DFT results

La2BiAs3 (space group Imm2); DFT-HSE06; calculated band gap 0.30 eV
orthorhombic yttrium tungsten boride YWB₄ (space group #55), vacant B site (Va_B), Wyckoff position 4h (0.21, 0.81, 0.5), at the chemical potential limit most favourable to the defect; r2SCAN with HSE06 band edges (remark: further charges may be stable); formation energy with Fermi level at valence band top (charge +1) 2.03 eV; formation energy with Fermi level at valence band top (charge 0) 2.21 eV
cubic Ba₂ZnTeO₆ (space group #225), at 300 kelvin; DFT-r2SCAN; frequency below which heat is carried (50%) 81 cm-1; frequency below which heat is carried (90%) 373 cm-1
monoclinic Mg-Pd-Ag compound Mg₈Pd₂Ag (space group #12); DFT-r2SCAN; states at the Fermi level per eV per atom of its element (Pd 4d) 0.10; states at the Fermi level per eV per atom of its element (Ag 4d) 0.026
monoclinic zirconium indium gallium nitride Zr₆InGa₂N₃ (space group #12), constrained to the Zr₆AlGa₂N₃ lattice; DFT-r2SCAN; density of states within about 0.4 eV of the Fermi level 0.372 states/eV per atom
Cs2LiVF6 (space group C2/m); r2SCAN+U; electron density of states mass 18 m_e; effective density of conduction states at 300 K 2e+21 per cm³; distance to the next conduction band of its spin 2.11 eV; distance to the conduction bottom of the other spin 1.23 eV; hole mass 18 m_e; hole density of states mass 13 m_e
hexagonal Mn-Al compound Mn₃Al (space group #194), (101̄0) surface plane; DFT-r2SCAN; work function 4.29 eV
ZnAl2GeN4 (space group Pmn21); DFT-r2SCAN (remark: without LO-TO splitting); highest zone-center phonon frequency 787 cm⁻¹